compound, functional, remark, result
Engel's salt (KMgH9C2O10), DFT (r2SCAN), -, gap slope with pressure 179 meV/GPa; calculated gap slope with log volume -5.45 eV; calculated least direct gap slope with log volume -5.77 eV; hydrostatic bulk modulus 30.4 GPa
amorphous Al67Hf33 oxide, r²SCAN+rVV10, a learned potential made the glass; this method failed its lab check; its conductivities tend to be low, Allen-Feldman thermal conductivity (100 K) 0.382 W/(m K); Allen-Feldman thermal conductivity (150 K) 0.591 W/(m K); Allen-Feldman thermal conductivity (200 K) 0.760 W/(m K); Allen-Feldman thermal conductivity (250 K) 0.889 W/(m K); Allen-Feldman thermal conductivity (400 K) 1.11 W/(m K); Allen-Feldman thermal conductivity (500 K) 1.18 W/(m K)